DFT results

When RbScCr2O8 in P-3m1 is calculated with r²SCAN, the pressure coefficient of the band gap dE_g/dP is 5.4 meV/GPa, the calculated hydrostatic deformation potential of the gap (dE_g/dlnV) is -0.15 eV, the calculated a_V (lowest direct gap) is -0.15 eV and the B is 28.2 GPa.
When Ca3Be2TiSi2As6O20 in P-3c1 is calculated with r²SCAN, the pressure coefficient of the band gap dE_g/dP is 4.1 meV/GPa, the calculated hydrostatic deformation potential of the gap (dE_g/dlnV) is -0.27 eV, the calculated a_V (lowest direct gap) is -0.27 eV and the B is 65.7 GPa.
We ran r²SCAN on SrPt(PO4)2 in C2/c and found that its pressure coefficient of the band gap dE_g/dP is 21.2 meV/GPa, its calculated hydrostatic deformation potential of the gap (dE_g/dlnV) is -1.56 eV, its calculated a_V (lowest direct gap) is -1.87 eV and its B is 73.6 GPa.
When Y2HfS5 in Pnma is calculated with r²SCAN, the pressure coefficient of the band gap dE_g/dP is -17.3 meV/GPa, the calculated hydrostatic deformation potential of the gap (dE_g/dlnV) is 1.57 eV, the calculated a_V (lowest direct gap) is 1.57 eV and the B is 91.1 GPa.
We ran r²SCAN on cubic double perovskite Sr2CdWO6 and found that its pressure coefficient of the band gap dE_g/dP is -16.3 meV/GPa, its calculated hydrostatic deformation potential of the gap (dE_g/dlnV) is 2.30 eV, its calculated a_V (lowest direct gap) is 2.00 eV and its B is 141 GPa.
We ran r2SCAN+rVV10 on BaHfSe3 in C2/c and found that its pressure coefficient of the band gap dE_g/dP is -117 meV/GPa, its calculated hydrostatic deformation potential of the gap (dE_g/dlnV) is 4.80 eV, its calculated a_V (lowest direct gap) is 4.80 eV and its B is 41.1 GPa.
When (NH4)3Ta2(NH)3Cl7 in Cmcm is calculated with r2SCAN+rVV10, the pressure coefficient of the band gap dE_g/dP is 27.1 meV/GPa, the calculated hydrostatic deformation potential of the gap (dE_g/dlnV) is -0.52 eV, the calculated a_V (lowest direct gap) is -0.66 eV and the B is 19.3 GPa.
When Ba6PtRu2O12Cl2 in P-3m1 is calculated with r²SCAN, the pressure coefficient of the band gap dE_g/dP is -8.0 meV/GPa, the calculated hydrostatic deformation potential of the gap (dE_g/dlnV) is 0.47 eV, the calculated a_V (lowest direct gap) is 0.44 eV, the log-log slope of magnetic moment versus volume is 0.05 and the B is 59.4 GPa.